rutile manganese difluoride(110) surface, F-terminated, with Mn2F2 beneath by r2SCAN+U => energy of filled surface states above the top of the valence band 0.92 eV, offset of the empty surface band minimum below the bulk CBM 0.13 eV, directionally averaged tensile surface stress 0.3 N/m
CsK2NpO5 in Immm, no. 71 by r2SCAN shifted to the HSE06 gap => long-wavelength index of refraction 1.86, electronic dielectric constant 3.45, refractive index at 589 nm 1.91, long-wavelength birefringence 0.034, birefringence at 589 nm 0.012, Abbe's number 20
Sr3AlN3 in P63/m, no. 176 by DFT-r2SCAN => Sr RMS displacement per axis at 298 K 0.088 angstrom, Al RMS displacement per axis at 298 K 0.079 angstrom, N RMS displacement per axis at 298 K 0.092 angstrom
Sr6CaBi2F10(109) surface in I4/mmm, no. 139 by DFT-r2SCAN => workfunction 2.63 eV
Cs2NaVO4 in P21/m, no. 11, T = 300 K by DFT-r2SCAN => lattice contribution to the thermal conductivity along a within one grain of size 100 nm 0.75 W m⁻¹ K⁻¹, b-axis lattice thermal conductivity of a single 100 nm grain 0.87 W m⁻¹ K⁻¹, single-grain lattice thermal conductivity κl (c axis, 100 nm grain) 0.67 W m⁻¹ K⁻¹
Mg3Zr2 in R-3m, no. 166 by DFT-HSE06 => wavenumber of the lowest-lying optical phonon at the Brillouin zone centre (negative if imaginary) 63.83 cm⁻¹
GdMoN3 in C2/c, no. 15, T = 300 K by DFT-r2SCAN => frequency at 50% cumulative lattice thermal conductivity 48 cm⁻¹, frequency at 90% cumulative lattice thermal conductivity 155 cm⁻¹
calcium sulfite (CaSO3) in P21/c, no. 14 by DFT-r2SCAN (remark: without LO-TO splitting) => highest Γ-point phonon frequency 1011 cm⁻¹
Ba2IrZnN in P4/mmm, no. 123 by r2SCAN+rVV10 => principal EFG component Vzz at the Ba site -22.2 ×10²¹ V/m², Ba quadrupolar asymmetry parameter ηQ 0.04, magnitude of e²qQ/h at the Ba site 127 MHz, highest NQR transition frequency for Ba 63.4 MHz, principal EFG component Vzz at the Zn site -4.30 ×10²¹ V/m², Zn quadrupolar asymmetry parameter ηQ 0.00
InGa3Sb3As in R3m, no. 160, ε = -3% along [11-20], all other strain components zero by vdW-DF2 => strain energy 6.596 meV atom⁻¹, uniaxial normal stress (compression negative) -2.148 GPa
Cu3(TeO3)2F2 in C2/m, no. 12 by r2SCAN+U+rVV10 => maximum spin moment within an atomic sphere 0.74 μB
C9H10ClNO3 in Cc by r2SCAN+rVV10 => formation energy from the elements -0.35 eV atom⁻¹